DFT results

We ran HSE06+D3 on suredaite (PbSnS$_3$) and found that its M$_{tot}$ is 0.00 μB per formula unit.
We ran DFT (PBE) on SrLuCuTe$_3$ (space group No. 63) and found that its total magnetic moment is 0.00 μB/formula unit.
When PdNi (space group No. 12) is calculated with DFT (r2SCAN), the total magnetic moment is 1.13 μB per formula unit.
When Cs$_2$Ga$_7$Te (space group No. 166) is calculated with r2SCAN+rVV10, the total spin moment per formula unit is 0.00 μB.